Task: estimate the DFT-r2SCAN result for Mg2AgAu (P4/mmm).
Answer: nearest-neighbour Mg–Ag distance 2.84 angstrom and nearest-neighbour Mg–Au distance 2.84 angstrom

Q: What does r2SCAN+U give for Ba3NiRu2O9 (P63/mmc)?
A: The net magnetization is 0.00 μ_B/atom.

Task: estimate the DFT-PBEsol result for YLu (P-6m2) (1 + 1 superlattice).
Answer: average DOS within approximately ±0.4 eV of the Fermi level 1.568 states/eV per atom

Q: What does DFT-r2SCAN give for Ba₂HfO₄ (I4/mmm)?
A: The dE_g/dP is -6.5 meV/GPa, the theoretical slope of E_g versus the natural logarithm of volume is 0.77 eV, the theoretical change in the smallest direct energy gap per unit volumetric strain is 0.32 eV and the bulk modulus (K) is 119 GPa.

Task: estimate the r2SCAN+rVV10 result for Ba₂Cl₆CsNa (R3).
Answer: average partial charge on cesium by Bader partitioning 0.86 e, average partial charge on sodium by Bader partitioning 0.90 e, average partial charge on barium by Bader partitioning 1.61 e and average partial charge on chlorine by Bader partitioning -0.83 e

Q: What does DFT-r2SCAN give for Ba₂CaPdSr (P4/mmm)?
A: The V/N is 47.2 Å³/atom.

Task: estimate the DFT-r2SCAN result for Mg₄SiSn (R3̄m) (300 K).
Answer: median mean free path of heat carriers 32 nm, median group velocity of heat-carrying phonons 2.8 km/s and median lifetime of the phonons responsible for heat conduction 12 ps

Task: estimate the DFT-r2SCAN result for FeRuIr2 (I4/mmm).
Answer: electronic DOS at the Fermi energy 0.87 per eV per atom